Calculated properties

TbAs (100) on a ZrS₃ (001) substrate by r2SCAN+rVV10 → shortest interatomic distance across the interface 3.08 Å, interface dipole Δ -0.77 eV